Computed values

PBEsol, harmonic run on As2BIn (#122) finished: ratio of the lowest phonon gap's upper edge to its lower by PBEsol (1 if there is no gap) = 2.03, zero-point energy by PBEsol = 48.3 meV per atom, vibrational entropy at 298 K by PBEsol = 111.6 J/(mol K), harmonic heat capacity at 298 K by PBEsol = 84.8 J/(mol K)